Computed values

At the PET-OMat-S (machine-learned potential) level, Sc2AlN3 in C2/c shows a conventional cell volume (24 atoms) of 254.8 Å³.

According to MACE-MPA-0 (machine-learned potential), trigonal AlGa2N3 in P3m1, No. 156 has a conventional cell volume (6 atoms) of 67.97 Å³.

At the r²SCAN level, monoclinic LaTaO4 in C2/c, No. 15 shows a conventional cell volume (Z = 4) of 331.7 Å³ and a volume per atom of 13.82 Å³.

At the r²SCAN level, tetragonal Mg3In in I4/mmm, No. 139 shows a conventional cell volume of 179.0 Å³ and a number of formula units Z of 2.

According to GFN1-xTB (tight binding), monoclinic SnGe3 in Cm, No. 8 has a conventional cell volume of 627.0 Å³ and a number of formula units Z of 6.

According to PBEsol, CrSi2 in P4/mmm (remark: not the ground state) has a conventional cell volume (3 atoms) of 39.97 Å³ and a volume per atom of 13.32 Å³.

At the PET-OMAD-S+D3(BJ) (machine-learned potential) level, MgBeZn4Se2Te4 in Cm shows a conventional cell volume of 592.3 Å³ and a number of atoms in the cell of 24.

According to rVV10, tetragonal MgSnO3 in I4/mcm, No. 140 has a conventional cell volume of 247.1 Å³ and a number of formula units Z of 4.

According to MACE-MPA-0 (machine-learned potential), orthorhombic CdZnSnO4 in Imma, No. 74 has a conventional cell volume (Z = 4) of 369.2 Å³.

According to PET-OMat-S (machine-learned potential), orthorhombic In2Al2B3N7 in Imm2, No. 44 has a conventional cell volume of 270.1 Å³ and a number of formula units Z of 2.

According to PBEsol, YSc5SiSe3S2 in Cm has a conventional cell volume of 468.2 Å³ and a number of atoms in the cell of 24.

According to PBE, orthorhombic ordered ZnS0.75Se0.25 in Amm2, No. 38 has a conventional cell volume of 335.7 Å³ and a number of atoms in the cell of 16.

According to PBE+U, orthorhombic CaScMn2O6 in Pmn21, No. 31 has a conventional cell volume (20 atoms) of 215.0 Å³ and a volume per atom of 10.75 Å³.

According to r²SCAN, monoclinic Cu2Zn5 in C2/c, No. 15 has a conventional cell volume of 365.7 Å³ and a number of atoms in the cell of 28.

At the HSE06 level, tetragonal K2NaLaF6 in I4/m, No. 87 shows a conventional cell volume (Z = 2) of 363.6 Å³ and a volume per atom of 18.18 Å³.

At the BLYP level, chalcopyrite AgInTe2 shows a conventional cell volume of 603.0 Å³ and a number of formula units Z of 4.

At the LDA level, rutile SnO2 shows a conventional cell volume of 71.35 Å³ and a number of atoms in the cell of 6.

At the PET-OMat-S (machine-learned potential) level, ferroelectric orthorhombic ZrO2 shows a conventional cell volume of 139.2 Å³, a number of formula units Z of 4 and a volume per atom of 11.60 Å³.

At the PBEsol level, LuNi2B2C in I4/mmm shows a conventional cell volume of 123.3 Å³ and a number of atoms in the cell of 12.

According to PBE+D3(BJ), monoclinic Se in C2, No. 5 has a conventional cell volume (6 atoms) of 147.0 Å³ and a volume per atom of 24.49 Å³.

At the r2SCAN+rVV10 level, BaSi2 in P4332 shows a conventional cell volume of 302.7 Å³, a number of atoms in the cell of 12 and a volume per atom of 25.23 Å³.

At the r²SCAN level, monoclinic Ca2Nb2O7 in C2/m, No. 12 shows a conventional cell volume (Z = 2) of 351.8 Å³.

At the r²SCAN level, Ni2FeO4 in Fd-3m shows a conventional cell volume of 549.9 Å³ and a number of formula units Z of 8.

According to SevenNet-0 (machine-learned potential), orthorhombic PdNiGe2 in Pmn21, No. 31 has a conventional cell volume of 120.5 Å³ and a number of formula units Z of 2.

At the r²SCAN level, MnFe3B5 in Cmcm shows a conventional cell volume of 286.9 Å³, a number of atoms in the cell of 36 and a volume per atom of 7.970 Å³.

According to r²SCAN, Lu2TaNbO8 in P2 has a conventional cell volume (12 atoms) of 142.5 Å³.

At the PBEsol level, monoclinic GeSi7 in Cm, No. 8 shows a conventional cell volume of 325.7 Å³ and a number of formula units Z of 2.

According to r2SCAN+rVV10, orthorhombic YbPt2Pb in Pmma, No. 51 has a conventional cell volume of 171.1 Å³ and a number of atoms in the cell of 8.

According to r2SCAN+SOC, monoclinic AlScN2 in C2/m, No. 12 has a conventional cell volume of 238.7 Å³, a number of formula units Z of 6 and a volume per atom of 9.944 Å³.

According to r2SCAN+rVV10, triclinic CuWO4 in P-1, No. 2 has a conventional cell volume of 131.0 Å³ and a number of formula units Z of 2.

According to HSE06, rhombohedral NaLaScNbO6 in R3, No. 146 has a conventional cell volume (hexagonal axes, Z = 3) of 407.1 Å³.

According to r²SCAN, MnCoAl5 in Cmcm has a conventional cell volume (Z = 8) of 787.4 Å³.